Computed values

rhombohedral ordered CdSe0.2S0.8 in R3m, In on the Cd site, at (0, 0, 0), Wyckoff 3a by HSE06 (remark: further charges may be stable) => (1+/0) donor level above the valence band 1.69 eV, (1+/0) donor level below the conduction band 0.02 eV
monoclinic strontium thiocyanate (Sr(SCN)2) in C2/c, Li on the Sr site by r²SCAN with HSE06 band edges (remark: further charges may be stable) => (0/1−) acceptor level above the valence band 1.32 eV, (0/1−) acceptor level below the conduction band 3.69 eV
beta-trisilicon tetranitride, pair made of Al on the Si site and C on the Si site by PBE0 => (0/1−) acceptor level above the valence band 1.74 eV, (1−/2−) double acceptor level above the valence band 4.99 eV, (2−/3−) triple acceptor level above the valence band 5.07 eV
trigonal Na14Mg2Te9 in P-3, Ca on the Na site, Wyckoff position 6g (0.02, 0.35, 0.09) by r²SCAN+rVV10 with HSE06 band edges => (1+/0) donor level above the valence band 2.95 eV, (1+/0) donor level below the conduction band 0.08 eV
triclinic Y4Hf3O12 in P-1, H interstitial defect by HSE06 => (1+/1−) transition level above the valence band 3.59 eV, (1+/1−) transition level below the conduction band 2.52 eV
monoclinic strontium dialuminate (SrAl4O7) in C2/c, Li on the Sr site by DD-RSH-CAM (remark: further charges may be stable) => (0/1−) acceptor level above the valence band 2.81 eV, (0/1−) acceptor level below the conduction band 5.24 eV
hexagonal Tb3WO6(BO3) in P63, F on the O site, Wyck. 6c, x/a = 0.2, y/b = 0.73, z/c = 0.67 by r²SCAN with HSE06 band edges (remark: further charges may be stable; 4f levels left out) => (1+/0) donor level above the valence band 3.59 eV, (1+/0) donor level below the conduction band 1.27 eV
orthorhombic calcium hafnium sulfide (CaHfS3) in Pnma, Hf-on-Ca antisite by HSE06 => (2+/1+) double donor level above the valence band 2.26 eV, (2+/1+) double donor level below the conduction band 0.08 eV, (1+/0) donor level above the valence band 2.32 eV, (1+/0) donor level below the conduction band 0.02 eV
tetragonal thorium nitride iodide (ThNI) in P4/nmm, Nb on the Th site by r²SCAN+rVV10 with HSE06 band edges => (1+/0) donor level above the valence band 1.82 eV, (1+/0) donor level below the conduction band 1.90 eV, (0/1−) acceptor level above the valence band 3.26 eV, (0/1−) acceptor level below the conduction band 0.45 eV
Ba2CaTeO6 in Fm-3m, Te vacancy by HSE06 (remark: further charges may be stable) => (3+/2+) triple donor level above the valence band 0.94 eV, (3+/2+) triple donor level below the conduction band 4.29 eV, (2+/0) transition level above the valence band 2.08 eV, (2+/0) transition level below the conduction band 3.15 eV, (0/2−) transition level above the valence band 2.52 eV, (0/2−) transition level below the conduction band 2.70 eV
OsSbSe in P21/c, N on Se's site by HSE06 (remark: further charges may be stable) => (2+/1+) double donor level above the valence band 0.23 eV, (2+/1+) double donor level below the conduction band 1.56 eV, (1+/1−) transition level above the valence band 0.68 eV, (1+/1−) transition level below the conduction band 1.11 eV
monoclinic Na2BeB2O5 in C2/c, vacant O site, on the 8f position with (x, y, z) = (0.16, 0.33, 0.66) by r²SCAN with HSE06 band edges (remark: further charges may be stable) => (2+/1+) double donor level above the valence band 2.66 eV, (2+/1+) double donor level below the conduction band 4.10 eV, (1+/0) donor level above the valence band 3.49 eV, (1+/0) donor level below the conduction band 3.27 eV